- ordered Ga0.625Al0.375P (Cm, #8), neutral missing Ga atom (site 1 of 5), 32-atom cell, from the pure elements: DFT (r2SCAN) E_f 4.7 eV
- In6Al2P7Sb (R3m, #160), neutral missing In atom (site 6 of 6), 48-atom cell, from the pure elements: SCAN+rVV10 (remark: doubtful: it includes the strain energy of another functional's geometry) E_f 4.1 eV